Computed values

| Crystal | Space group | Method | Density of electronic states at εF [per eV per atom] |
|---|---|---|---|
| monoclinic Y4Pd3Pt | #6 | r²SCAN | 0.63 |
| orthorhombic Cr3RhB3 | #63 | r²SCAN | 0.32 |
| orthorhombic Y3BiAs | #62 | r2SCAN+rVV10 | 0.65 |
| tetragonal Y2IrPt3Al4 | #115 | r²SCAN | 0.63 |
| monoclinic BiIrTe | #14 | r2SCAN+rVV10 | 0.13 |
| rhombohedral LaRh2PdGa4 | #166 | r²SCAN | 0.43 |
| orthorhombic Nd2Ni7P4 | #31 | r²SCAN | 0.58 |
| tetragonal BaCu4O4 | #125 | r2SCAN+U | 0.34 |
| hexagonal SrGaGe | #187 | r²SCAN | 0.34 |
| orthorhombic Sc4HfSb5 | #71 | r2SCAN+rVV10 | 0.25 |
| Ba4YPd3O12 | R-3m | r²SCAN | 0.44 |
| orthorhombic Sr4RhGa3 | #25 | r²SCAN | 0.62 |
| monoclinic Ni5Ga | #12 | r²SCAN | 0.88 |
| tetragonal Y2Au4CdIn | #123 | r²SCAN | 0.46 |
| rhombohedral Zr4Co3Rh | #166 | r²SCAN | 0.59 |
| hexagonal Y3CuGa2Al3 | #189 | r²SCAN | 0.47 |